First-principles data

cubic holmium oxide (110)/fluorite calcium fluoride (110)
functional: r2SCAN+rVV10 with HSE06 band edges
remark: 4f levels left out
valence offset (film less substrate): 3.17 eV
conduction offset (film less substrate): -0.787 eV

cubic sodium fluoride (100)/α-ThSiO4 (110)
functional: r2SCAN+rVV10 with HSE06 band edges
valence offset (film less substrate): -2.52 eV
conduction offset (film less substrate): -0.491 eV